DFT results

At the r2SCAN level, Ca4In3Al (P4/mmm) shows a ρλ product along the least favorable axis of 15.8 ×10⁻¹⁶ Ω m².
At the r2SCAN level, rhombohedral Cr3Ta2Ge (R-3m) shows a ρλ product along the least favorable axis of 25.2 ×10⁻¹⁶ Ω m².
According to r2SCAN, tetragonal Y4GeSe3 (I4/mmm) has a ρλ product along the least favorable axis of 23.6 ×10⁻¹⁶ Ω m².
At the r2SCAN level, orthorhombic Zn10Cu2La (Fmmm) shows a ρλ product along the least favorable axis of 17.9 ×10⁻¹⁶ Ω m².